Computed values

compound, method, remark, result
monoclinic Lu₂SiO₅(11-1) covered by hexagonal Pr(0001), r²SCAN+rVV10, this method failed a lab check: work of separation, work per unit area to separate the interface into two free surfaces 1.35 J m-2
cubic RbI(100) covered by cubic AgBr(100), r²SCAN+rVV10, -, work per unit area to separate the interface into two free surfaces 0.317 J m-2; d_min (film–substrate) 2.85 angstrom; interfacial dipole 1.33 eV
P63/mcm Hf5Si3(0001) on R-3m PtTe(0001), r²SCAN+rVV10, -, work per unit area to separate the interface into two free surfaces 2.10 J m-2; d_min (film–substrate) 2.75 angstrom; contact potential across the interface -1.62 eV
hexagonal CdS(11-20) covered by rhombohedral AlF₃(01-12), r²SCAN+rVV10, -, work per unit area to separate the interface into two free surfaces 0.93 J m-2; d_min (film–substrate) 2.25 angstrom; interfacial dipole 1.97 eV
Ag(111) on B-ended TaB2(0001) (aluminium diboride structure), r²SCAN+rVV10, -, reversible work per unit area to separate the interface into two free surfaces 2.09 J m-2; adhesion energy W_ad (capped at twice the metal's surface energy) 2.09 J m-2; contact angle (CA) 46 deg; interface spacing 2.27 angstrom
Fm-3m NaF(100) on Cmc21 Rb2S3(110), r²SCAN+rVV10, -, work per unit area to separate the interface into two free surfaces 0.194 J m-2; d_min (film–substrate) 2.84 angstrom; interfacial dipole -0.176 eV
Pm-3m SrZrO3(100) on I4/mmm Sr2ZnN2(001), r²SCAN+rVV10, -, work per unit area to separate the interface into two free surfaces 1.42 J m-2; d_min (film–substrate) 2.31 angstrom; interfacial dipole 2.56 eV
cubic PtAl(100) covered by Mn5Si3-type Ti₅Si₃(10-10), r²SCAN+rVV10, -, work per unit area to separate the interface into two free surfaces 3.69 J m-2; d_min (film–substrate) 2.40 angstrom; contact potential across the interface -0.49 eV